Computed values

crystal; symmetry; case; theory; remark; result
P63mc BeO(0001)A on Cmc21 Si2N2O(110), fit 2; -; -; r2SCAN+rVV10 with HSE06 band edges; -; "hole barrier from BeO into Si2N2O -3.08 eV; electron barrier from Si2N2O into BeO -0.134 eV"
CsGa3Te8Cl12; Pm; -; r2SCAN+rVV10; -; formation energy -0.99 eV/atom
Cu3NbTe3Se; R3m; holes; r2SCAN + SOC; The undoped crystal's own electrons and holes change the coefficient by 10 μV/K or more up to 10¹⁸ per cm³ at 900 K, and the second set's often at heavier doping and lower temperature too. Those values hang on the gap, and on giving electrons and holes the same relaxation time. r2SCAN usually makes a gap too narrow. HSE06 gives these bands a gap of 1.40 eV; "peak relaxation-time-normalized power factor at 300 K with S at least 100 μV K⁻¹ in absolute value 2.5 ×10¹⁰ W/(m K² s); peak relaxation-time-normalized power factor at 600 K with S at least 100 μV K⁻¹ in absolute value 19 ×10¹⁰ W/(m K² s)"
BePH3; C2; -; HSE06; -; "computed Eg^dir 4.75 eV; computed Eg^SOC 4.12 eV"
SbLaO3; R3m; -; HSE06; -; computed bandgap 4.78 eV
TiSn2O4; P4_2/mbc; tin monovacancy, in the growth that favours it most; r2SCAN with HSE06 band edges; further charges may be stable; formation energy with the Fermi level at midgap 1.33 eV
LaRhCuSi2; I-4m2; -; r2SCAN; -; "Cu 3d orbital occupancy per atom 9.7; occupied Cu 3d band center relative to the Fermi level -3.55 eV; Si 3p orbital occupancy per atom 3.0; occupied Si 3p band center relative to the Fermi level -3.30 eV"
TaFe2; Fd-3m; -; r2SCAN; -; "elastic tensor component C11 304 GPa; elastic tensor component C12 148 GPa; elastic tensor component C44 121 GPa"
Sc3B; Pnma; -; r2SCAN; -; volume per atom 19.0 Å³/atom
RaPa(PO4)2; C2/c; -; r2SCAN shifted to the HSE06 gap; -; "n(589 nm) nearly ⊥ bc 1.74; refractive index at 6° from [001] at a wavelength of 589 nm 1.76; refractive index n along [010] at λ = 589 nm 1.77"
Ca2Rh2Sn3; C2/m; -; r2SCAN; -; "L* value 74; a* 0.00; CIELAB b* (+ yellow, − blue) 1; C*ab 1"
Sr2Mg7; R-3m; -; r2SCAN; -; "shortest Mg–Mg distance 3.08 Å; minimum strontium–magnesium bond distance d_min 3.65 Å"
LaSc3O6; R3; -; HSEsol; -; "computed maximum bandgap in the neighbourhood of the Fermi energy 5.978 eV; computed HOMO-LUMO gap 5.978 eV"
YMn6Ge6; P6/mmm; neutral Ge vacancy, site 2d at 1/3 2/3 0.5, Ge-rich; r2SCAN; -; defect formation energy 2.33 eV
Lu2HgO4; C2/m; -; r2SCAN; -; formation energy -2.85 eV/atom
BeHgGe2As4; I-42m; -; PET-OMat-S (machine-learned potential); -; minimum optical phonon frequency ω_min at the Γ point (imaginary modes negative) 49.80 cm^-1
Co2Pd5Pt5; C2/m; -; r2SCAN; -; formation energy -0.07 eV/atom
Sm2Pt3Ga5; Ibam; -; isotropic Eliashberg theory in r2SCAN; -; superconducting critical temperature Tc (isotropic Migdal–Eliashberg, r2SCAN) 1.6 K
Zr10Ge7; P-31m; -; r2SCAN; -; "L* value 74; a* 0.00; CIELAB b* (+ yellow, − blue) 1; C*ab 1"
Na2TlIrCl8; P2/m; -; r2SCAN+rVV10; -; "energy above the hull (EAH) 58 meV per atom; cohesive energy (E_coh) 3.15 eV/atom; crystal density 4.17 g/cm^3; formation energy with SOC -1.254 eV/atom"
C12H18Cl2N2O2; P-1; -; r2SCAN+rVV10; -; hydrostatic bulk modulus 13.5 GPa
ZrNi9Zn2; R-3m; -; r2SCAN; -; "⟨q_Bader⟩(Zr) 1.77 e; ⟨q_Bader⟩(Ni) -0.29 e; ⟨q_Bader⟩(Zn) 0.40 e"
In3Ga2Sb5; I4/mmm; -; r2SCAN+rVV10; -; formation energy 0.07 eV/atom
CuBC4N4; P-43m; Se substituting for N, 25% Se; HSE06; -; "total magnetization of the cell 1 μ_B; max. atomic spin moment ms 0.351 μ_B"